WMoRh2 (P4/mmm, #123) / PET-OMAD-S (machine-learned potential) (remark: without LO-TO splitting) / maximum zone-center phonon frequency (no LO-TO splitting) 222 cm-1
Cu2PF (C2/m, #12) / r2SCAN+rVV10 / density 5.67 g/cm^3 / energy relative to competing phases 106 meV per atom / energy of cohesion 3.99 eV atom⁻¹ / density of states at the Fermi energy 0.26 per eV per atom
glassy Zn20Sn20O60, point defect C_O / hybrid DFT (HSE06) (remark: this method missed its lab check; a learned potential made the glass; only 3 of 6 sites gave a value) / σ of the vertical level E − EV over sites, q = -1 → 0 0.28 eV
Y(HCO2)3 (R3m, #160) / DFT (r2SCAN) / largest longitudinal piezoelectric stress constant 0.35 C m⁻² / maximum longitudinal piezoelectric strain coefficient 4.6 pC/N / maximum shear piezoelectric coefficient d 8.9 pC/N / magnitude of the hydrostatic piezoelectric coefficient dh 2.0 pC/N / maximum longitudinal piezoelectric voltage coefficient g33* 67.1 mV m/N / largest squared thickness coupling factor 1.5 %
Zr4InGe (P4/mcc) / DFT (r2SCAN) / interband imaginary permittivity ε″ at 3 eV 11 / interband imaginary permittivity ε″ at 5 eV 10
Sr6Rh2Pt (P-31m, #162) / DFT (r2SCAN) / bulk modulus K 30 GPa
Na2CaZnBi2 (Pmc21) / r2SCAN+rVV10 / ΔEf -0.59 eV atom⁻¹
Ba2Mg17(01-12) slab (R-3m, #166), outermost layer 2 Mg, subsurface Ba / DFT (r2SCAN) / WF 3.29 eV
Be3Mn4Si3O12Se (P-43n, #218), at 300 kelvin / r2SCAN+U / phonon thermal conductivity (κph) 10 W/(m K) / lattice contribution to thermal conductivity in the isotopically pure limit 10 W/(m K) / phonon thermal conductivity for a grain size of 100 nm 4.5 W/(m K) / thermal diffusivity of the lattice 4.7 mm²/s / CV per unit volume 2.15 MJ/(m³ K) / heat-capacity-weighted phonon–phonon linewidth in per cent of frequency 1.1
Mg16PdAl12 (Cm, #8) / DFT (r2SCAN) / ΔEf -0.08 eV atom⁻¹
W3Mo (Cmcm, #63) / DFT (r2SCAN) / orbital-resolved DOS at EF for W 5d (eV⁻¹ per W atom) 0.32 / orbital-resolved DOS at EF for Mo 4d (eV⁻¹ per Mo atom) 0.42
Ca2CrNb2O8 (P-1, #2) / r2SCAN+U / energy above hull (E_hull) 122 meV per atom / density 4.51 g/cm^3
La3Ru2Cu (P4/mmm, #123) / DFT (r2SCAN) (remark: metallic, and in good metals electrons carry most of the heat) / bulk-to-shear modulus ratio 4.00 / speed of sound (longitudinal) 3.51 km/s / speed of sound (transverse waves) 1.52 km/s / Debye sound velocity vD 1.72 km/s / Debye temperature θD 180 K / κph,min 0.45 W/(m K)
AgGeNbO5 (C2/c, #15), n-type carriers / r2SCAN with spin–orbit coupling / S at carrier concentration 1e+18 cm⁻³ and T = 900 K -728 uV/K / S at carrier concentration 1e+19 cm⁻³ and T = 900 K -530 uV/K / S at carrier concentration 1e+20 cm⁻³ and T = 900 K -336 uV/K / S at carrier concentration 1e+21 cm⁻³ and T = 900 K -160 uV/K
ZnCr2Se4 (Fd-3m, #227), neutral point defect V_Se, Se-rich regime / DFT (r2SCAN) / unrelaxed E_form 3.46 eV / variation of the total magnetic moment 2 μ_B
U3N5 (C2/c, #15) / DFT (r2SCAN) (remark: the magnetic order is undecided) / maximum on-site magnetic moment 0.99 μ_B / saturation magnetisation μ_0M_s 0.30 T / energy advantage of parallel spin alignment over the best alternative arrangement 9 meV per magnetic atom
CsMgIrCl6 (P312, #149) / PBEsol+SOC (remark: doubtful) / average electron effective mass 4.20 m_0
C22H26N4O2S2 (P-1) / r2SCAN+rVV10 / average QTAIM charge of C 0.22 e / average QTAIM charge of H 0.11 e / average QTAIM charge of O -1.22 e / average QTAIM charge of N -1.30 e / average QTAIM charge of S -0.04 e
CoNi2 (P21/m) / DFT (r2SCAN) / average Bader volume of Co 10.4 Å³ / average Bader volume of Ni 10.6 Å³
MgCoSb (P4/nmm, #129) / DFT (r2SCAN) / absolute local spin moment on Co including SOC 1.01 μ_B
crystalline WZrC2/amorphous alumina, interfacial oxygen 7 nm⁻² / r2SCAN with HSE06 band edges (remark: a learned potential made the glass; doubtful) / hole barrier height 3.872 eV
AgCd2AlS4 (I-42m, #121), point defect H_i / hybrid DFT (HSE06) / (+1/-1) level relative to the valence band maximum 2.10 eV / (+1/-1) level's depth below the conduction band minimum 0.37 eV
InAsSe3 (C2/m, #12), point defect H_i / r2SCAN+rVV10 with HSE06 band edges / (+1/-1) level relative to the valence band maximum 0.60 eV / (+1/-1) level's depth below the conduction band minimum 0.28 eV
In2Al5Sb7 (R3m, #160) / PET-MAD-S 1.6 (machine-learned potential) / elastic constant C44 20.81 GPa / Poisson's ratio (Voigt–Reuss–Hill average) 0.288 / estimated Vickers hardness (empirical correlation) 3.607 GPa / polycrystalline longitudinal sound velocity 4.149 km/s / polycrystalline transverse sound velocity 2.265 km/s / Debye temperature derived from elastic moduli 239.4 K
tetragonal Ir3Si(001) covered by fcc copper(100) / r2SCAN+rVV10 / interfacial work of separation 4.83 J/m2 / shortest distance across the interface 2.49 Å / contact potential across the interface -0.84 eV
Rh5Zn6 (Immm) / DFT (r2SCAN) / width of the hyperbolic frequency range 0.00 eV / mean interband ε″ (800–2500 nm) 32
K2Zr(NH2)6 (R-3c) / DFT (r2SCAN) / effective mass of holes in the a–b plane 3.7 m_0 / mh* (∥ c) 1.1 m_0
glassy 66.7SiO2·26.7La2O3·6.7B2O3 / r2SCAN+rVV10 (remark: a learned potential made the glass) / harmonic phonon specific heat at 100 K 0.206 J g⁻¹ K⁻¹ / harmonic phonon specific heat at 150 K 0.296 J g⁻¹ K⁻¹ / harmonic phonon specific heat at 200 K 0.366 J g⁻¹ K⁻¹ / harmonic phonon specific heat at 250 K 0.423 J g⁻¹ K⁻¹ / harmonic phonon specific heat at 300 K 0.468 J g⁻¹ K⁻¹ / harmonic phonon specific heat at 400 K 0.534 J g⁻¹ K⁻¹
Cs2Li2SnBr6 (C2/m, #12) / hybrid DFT (HSE06) / calculated Eg^dir 3.96 eV / calculated band gap including spin-orbit coupling 3.63 eV / calculated minimum direct band gap with spin-orbit coupling 3.90 eV
PtCuAl (Imm2, #44) / r2SCAN+rVV10 / near-Fermi-level density of states (DOS, window half-width ≈ 0.2 eV) 0.270 states/eV per atom / mean carrier speed at the Fermi energy 9.779 10⁵ m/s / direction-averaged Drude plasma frequency 7.314 eV / (ρλ)_avg over directions 9.401 10⁻¹⁶ Ω m²
SrCaNI (P-3m1, #164), P3m1 ordering, 50% unlike pairs / hybrid DFT (HSE06) / ΔEf -1.22 eV atom⁻¹
NaSn2IBr4 (C2/m, #12) / r2SCAN+rVV10 / per-atom electron population of the occupied Sn(5s) states 2.0 / mean energy of the filled tin 5s states measured from the valence band edge -5.32 eV / per-atom electron population of the occupied Sn(5p) states 1.5 / per-atom electron population of the occupied I(5p) states 5.3 / mean energy of the filled iodine 5p states measured from the valence band edge -1.33 eV / per-atom electron population of the occupied Br(4p) states 5.4